* YAlGeO5 (Pbam): r2SCAN density 5.27 g/cm3, energy relative to the most stable decomposition products -19 meV atom⁻¹, crystal binding energy relative to isolated atoms 6.24 eV atom⁻¹
* TiPtP (P-62m): r2SCAN density 10.4 g/cm3
* τ-Hf2Co21B6: r2SCAN density 9.45 g/cm3, energy relative to the most stable decomposition products 44 meV atom⁻¹, crystal binding energy relative to isolated atoms 5.36 eV atom⁻¹, DOS at the Fermi level 0.95 per eV per atom
* cubic LAO (#221): r2SCAN density 6.55 g/cm3, energy relative to the most stable decomposition products -66 meV atom⁻¹, crystal binding energy relative to isolated atoms 6.82 eV atom⁻¹ [observed: LaAlO3 (perovskite, R-3c): density 6.532 g/cm³ (from unit-cell volume)]
* KPb5LuO12 (#12): r²SCAN+rVV10 density 7.83 g/cm3, energy relative to the most stable decomposition products 42 meV atom⁻¹, crystal binding energy relative to isolated atoms 4.37 eV atom⁻¹
* GeTa2O7 (#13): r²SCAN+rVV10 density 7.36 g/cm3, energy relative to the most stable decomposition products 57 meV atom⁻¹, crystal binding energy relative to isolated atoms 6.77 eV atom⁻¹
* Sc3ThHfCN4 (#12): r2SCAN density 7.82 g/cm3, energy relative to the most stable decomposition products 102 meV atom⁻¹, crystal binding energy relative to isolated atoms 6.88 eV atom⁻¹, DOS at the Fermi level 0.14 per eV per atom
* CuPS3 (#12): r2SCAN (remark: elastically unstable) density 2.95 g/cm3
* beryllium sulphide (BeS) (#186): r2SCAN density 2.36 g/cm3, energy relative to the most stable decomposition products -1218 meV atom⁻¹, crystal binding energy relative to isolated atoms 4.60 eV atom⁻¹ [observed: BeS (F-43m): cohesive energy 824 kJ/mol (heats of formation); BeS (ZnS type, F-43m): density 2.36 g/cm³]
* non-crystalline Mg20.1Al11.3Si6.3Ti4.2O58.1: a learned potential density 2.947 g/cm3, number of atoms per unit volume 84.482 atoms/nm³, average cation coordination 4.651
* R8 germanium: r2SCAN density 5.78 g/cm3, energy relative to the most stable decomposition products 177 meV atom⁻¹, crystal binding energy relative to isolated atoms 3.70 eV atom⁻¹, DOS at the Fermi level 0.07 per eV per atom [observed: Ge (diamond structure, Fd-3m): cohesive energy 372 kJ/mol; Ge (diamond, Fd-3m): density 5.32 g/cm³ (298 K)]
* Ba2NiNbO6 (#166): r²SCAN+U density 6.35 g/cm3, energy relative to the most stable decomposition products 44 meV atom⁻¹, DOS at the Fermi level 0.17 per eV per atom
* Li2Y2FeS5 (#8): r2SCAN density 3.36 g/cm3, energy relative to the most stable decomposition products 22 meV atom⁻¹, crystal binding energy relative to isolated atoms 4.87 eV atom⁻¹
* Na2SiSe3 (#36): r2SCAN density 3.10 g/cm3, energy relative to the most stable decomposition products 39 meV atom⁻¹, crystal binding energy relative to isolated atoms 3.38 eV atom⁻¹
* non-crystalline GeSeS (atomic ratio Ge:Se:S = 33:20:47): r²SCAN+rVV10 (remark: a learned potential made the glass) density 3.101 g/cm3, Young's modulus of elasticity 12.581 GPa, mean number of nearest neighbours 2.650, mean bond length ⟨d⟩ 2.277 Å, formation energy relative to the pure elements -0.249 eV atom⁻¹
* Cs2NaAlP2 (Ibam): r²SCAN+rVV10 density 3.68 g/cm3, energy relative to the most stable decomposition products -70 meV atom⁻¹, crystal binding energy relative to isolated atoms 2.99 eV atom⁻¹
* RhZrTe4 (#164): r²SCAN+rVV10 density 7.13 g/cm3, energy relative to the most stable decomposition products 22 meV atom⁻¹, crystal binding energy relative to isolated atoms 4.38 eV atom⁻¹, DOS at the Fermi level 0.37 per eV per atom
* Ba2CaTeO6 (#225): r2SCAN density 6.03 g/cm3, energy relative to the most stable decomposition products -94 meV atom⁻¹, crystal binding energy relative to isolated atoms 5.18 eV atom⁻¹ [observed: density 6.04 g/cm³ (perovskite-type, X-ray density)]
* Sm2MgO4 (#55): r²SCANh density 7.04 g/cm3, energy relative to the most stable decomposition products 140 meV atom⁻¹
* Ba4AuPTeS (#6): HSE06 density 5.184 g/cm3, mean NN distance 3.261 Å, lattice parameter a 8.199 Å, unit-cell edge length b 4.733 Å, cell length c 15.74 Å, cell angle beta (conventional cell) 100.8 degrees
* PbCu3O4 (Pc): PBEsol density 7.800 g/cm3, mean NN distance 1.957 Å, lattice parameter a 5.423 Å, unit-cell edge length b 6.369 Å, cell length c 6.018 Å, cell angle beta (conventional cell) 108.9 degrees
* In5As4P (#5): r²SCAN+rVV10 density 5.45 g/cm3, energy relative to the most stable decomposition products 2 meV atom⁻¹, crystal binding energy relative to isolated atoms 3.26 eV atom⁻¹
* Ca3Ni4Ga4 (#217): r2SCAN density 5.35 g/cm3, energy relative to the most stable decomposition products -35 meV atom⁻¹, crystal binding energy relative to isolated atoms 3.80 eV atom⁻¹, DOS at the Fermi level 0.39 per eV per atom
* TiRu2O7 (#15): r²SCAN+rVV10 density 5.75 g/cm3, energy relative to the most stable decomposition products 16 meV atom⁻¹, crystal binding energy relative to isolated atoms 5.58 eV atom⁻¹
* Cu2TiMo3Se8 (R-3m): r²SCAN+rVV10 density 6.89 g/cm3, energy relative to the most stable decomposition products 102 meV atom⁻¹, crystal binding energy relative to isolated atoms 4.43 eV atom⁻¹
* GaAl2(PO4)3 (#5): r2SCAN density 2.93 g/cm3, energy relative to the most stable decomposition products 0 meV atom⁻¹, crystal binding energy relative to isolated atoms 5.69 eV atom⁻¹
* AgGaTeSe (#9): r2SCAN density 5.76 g/cm3, energy relative to the most stable decomposition products 11 meV atom⁻¹, crystal binding energy relative to isolated atoms 3.06 eV atom⁻¹
* non-crystalline GeSbSe (atomic ratio Ge:Sb:Se = 24:6:70): a learned potential density 4.096 g/cm3, number of atoms per unit volume 30.825 atoms/nm³
* Pb2CrWO6 (Fm-3m), +1.6% uniaxial strain along [110]: r2SCAN density 9.972 g/cm3, mean NN distance 2.129 Å, smallest first-neighbour distance of oxygen 1.955 Å, maximum distance from O to its first-shell neighbors 2.001 Å, average transverse strain -0.514 %
* non-crystalline Hf12.5Ti9.9La7.7Ba6.6O63.2: r²SCAN+rVV10 (remark: a learned potential made the glass) density 6.466 g/cm3, Young's modulus of elasticity 86.995 GPa, average cation CN 6.335, mean bond length ⟨d⟩ 2.307 Å, formation energy relative to the pure elements -3.578 eV atom⁻¹
* La4Rh3Au (Pmm2): r2SCAN density 8.97 g/cm3, energy relative to the most stable decomposition products 30 meV atom⁻¹, crystal binding energy relative to isolated atoms 5.24 eV atom⁻¹, DOS at the Fermi level 0.58 per eV per atom
* Fe3Al8 (C2/c): r²SCAN+rVV10 density 4.31 g/cm3, energy relative to the most stable decomposition products 12 meV atom⁻¹, crystal binding energy relative to isolated atoms 4.29 eV atom⁻¹, DOS at the Fermi level 0.23 per eV per atom